compound & symmetry & method & result \\
\hline
CsScO2 & R-3m & r²SCAN & Fröhlich coupling α of the electrons 2.17; binding of the electrons' large polaron 134.6 meV; Fröhlich coupling α of the holes 3.65; binding of the holes' large polaron 237.4 meV; mean energy of the longitudinal polar phonons 61 meV; electronic permittivity behind the polarons 4.18 \\
F$_{2}$GeIK & P2$_{1}$/m, No. 11 & r²SCAN & Fröhlich coupling α of the electrons 5.36; binding of the electrons' large polaron 134.1 meV; Fröhlich coupling α of the holes 7.81; mean energy of the longitudinal polar phonons 23 meV; electronic permittivity behind the polarons 3.02; static permittivity behind the polarons 6.6 \\
BiCsO$_{2}$ & C2/c, No. 15 & r²SCAN & Fröhlich coupling α of the electrons 3.57; binding of the electrons' large polaron 137.7 meV; Fröhlich coupling α of the holes 6.81; mean energy of the longitudinal polar phonons 37 meV; electronic permittivity behind the polarons 3.61; static permittivity behind the polarons 11.7 \\
Ba$_{2}$MgP$_{2}$ & Ibam, No. 72 & r²SCAN+rVV10 & Fröhlich coupling α of the electrons 1.11; binding of the electrons' large polaron 32.8 meV; Fröhlich coupling α of the holes 1.17; binding of the holes' large polaron 34.7 meV; mean energy of the longitudinal polar phonons 29 meV; static permittivity behind the polarons 19.9 \\
AcAsO$_{4}$ & I4$_{1}$/a, No. 88 & r²SCAN & Fröhlich coupling α of the electrons 2.38; binding of the electrons' large polaron 119.1 meV; Fröhlich coupling α of the holes 9.49; electronic permittivity behind the polarons 3.51; static permittivity behind the polarons 14.2; mean energy of the longitudinal polar phonons 48 meV \\
CsPbF3 & R3c & r²SCAN & Fröhlich coupling α of the electrons 5.53; Fröhlich coupling α of the holes 4.48; binding of the holes' large polaron 187.3 meV; mean energy of the longitudinal polar phonons 39 meV; electronic permittivity behind the polarons 2.79; static permittivity behind the polarons 13.6 \\
Na2CdSnO4 & P2/m & r²SCAN & Fröhlich coupling α of the electrons 1.78; binding of the electrons' large polaron 96.5 meV; Fröhlich coupling α of the holes 7.24; mean energy of the longitudinal polar phonons 53 meV; electronic permittivity behind the polarons 3.61; static permittivity behind the polarons 11.7 \\
wulfenite (PbMoO4) & I41/a & r²SCAN & Fröhlich coupling α of the electrons 4.32; binding of the electrons' large polaron 167.5 meV; Fröhlich coupling α of the holes 4.40; binding of the holes' large polaron 171.9 meV; electronic permittivity behind the polarons 4.91; static permittivity behind the polarons 28.4 \\
CaY2Se4 & P2/m & r²SCAN+rVV10 & Fröhlich coupling α of the electrons 1.43; binding of the electrons' large polaron 44.1 meV; Fröhlich coupling α of the holes 1.86; binding of the holes' large polaron 57.5 meV; mean energy of the longitudinal polar phonons 30 meV; static permittivity behind the polarons 13.4 \\
GeN$_{2}$Sr & I$\bar{4}$2d, No. 122 & r²SCAN & Fröhlich coupling α of the electrons 1.05; binding of the electrons' large polaron 62.0 meV; Fröhlich coupling α of the holes 2.37; binding of the holes' large polaron 146.4 meV; electronic permittivity behind the polarons 5.28; static permittivity behind the polarons 14.4 \\
P$_{2}$PtRb$_{2}$ & Cmcm, No. 63 & r²SCAN+rVV10 & Fröhlich coupling α of the electrons 1.52; binding of the electrons' large polaron 23.2 meV; Fröhlich coupling α of the holes 1.98; binding of the holes' large polaron 33.4 meV; mean energy of the longitudinal polar phonons 15 meV; static permittivity behind the polarons 10.9 \\
Mg$_{2}$P$_{2}$Se$_{6}$ & P$\bar{3}$1m, No. 162 & r²SCAN+rVV10 & Fröhlich coupling α of the electrons 0.72; binding of the electrons' large polaron 25.3 meV; Fröhlich coupling α of the holes 0.81; binding of the holes' large polaron 28.5 meV; static permittivity behind the polarons 8.5; mean energy of the longitudinal polar phonons 35 meV \\
Br$_{2}$Cl$_{4}$Rb$_{2}$Te & I4/m, No. 87 & r²SCAN+rVV10 & Fröhlich coupling α of the electrons 3.11; binding of the electrons' large polaron 66.0 meV; mean energy of the longitudinal polar phonons 20 meV; static permittivity behind the polarons 7.2 \\
GeO$_{3}$Sn & R$\bar{3}$, No. 148 & r²SCAN+rVV10 & Fröhlich coupling α of the electrons 1.84; binding of the electrons' large polaron 130.7 meV; Fröhlich coupling α of the holes 1.27; binding of the holes' large polaron 90.3 meV; static permittivity behind the polarons 9.8; mean energy of the longitudinal polar phonons 70 meV \\
NaTlO2 & R-3m & r²SCAN & Fröhlich coupling α of the electrons 1.10; binding of the electrons' large polaron 62.8 meV; Fröhlich coupling α of the holes 3.29; binding of the holes' large polaron 193.0 meV; mean energy of the longitudinal polar phonons 56 meV \\
RbF & F-43m & r²SCAN & Fröhlich coupling α of the electrons 4.61; binding of the electrons' large polaron 164.3 meV; Fröhlich coupling α of the holes 20.04; mean energy of the longitudinal polar phonons 33 meV; electronic permittivity behind the polarons 1.77; static permittivity behind the polarons 3.7 \\